DFT results

Ir1 Mn2 Ru1 Si2 Ti2 (space group P-4m2) by r²SCAN → n(Ir 5d) per atom summed over filled states 8.0, mean energy of the filled iridium 5d states measured from the Fermi level -3.91 eV, n(Si 3p) per atom summed over filled states 3.0, mean energy of the filled silicon 3p states measured from the Fermi level -4.39 eV
Eu1 Rb1 Sb1 (space group P4/nmm) by r²SCAN+rVV10 → n(Rb 4p) per atom summed over filled states 6.0, occupied Rb 4p band center relative to the valence band maximum -12.85 eV, n(Eu 5d) per atom summed over filled states 1.4, n(Eu 4f) per atom summed over filled states 6.9, occupied Eu 4f band center relative to the valence band maximum -0.09 eV, n(Sb 5s) per atom summed over filled states 1.6